With GGA-PBE, we obtain for CdZnS2 (R3m) a conventional cell volume (hexagonal axes) of 275.2 Å³ and a number of formula units Z of 3.
Calculations on LiRhZn2 (Fm-3m, #225) with PET-OMAD-S (machine-learned potential) yield a conventional cell volume of 208.8 Å³ and a number of atoms in the cell of 16.
With r²SCAN, we obtain for HfSnTi2O8 (P2, #3) a conventional cell volume (12 atoms) of 151.7 Å³.
With GGA-PBEsol, we obtain for Ta4NbN5 (Amm2, #38) a conventional cell volume of 212.6 Å³ and a number of formula units Z of 2.
With r2SCAN+rVV10, we obtain for CdHfBr6 (P-31c) a conventional cell volume (Z = 2) of 492.3 Å³.
Calculations on InGaAlSb3 (Imm2, #44) with GGA-PBEsol yield a conventional cell volume of 369.1 Å³, a number of formula units Z of 2 and a volume per atom of 30.76 Å³.
With GGA-PBEsol, we obtain for Sr2RuCuSi2 (P-4m2, #115) a conventional cell volume (Z = 1) of 138.2 Å³.
With r2SCANh, we obtain for BaPb2Hf2S7 (Cmc21, #36) a conventional cell volume of 1223 Å³ and a number of formula units Z of 4.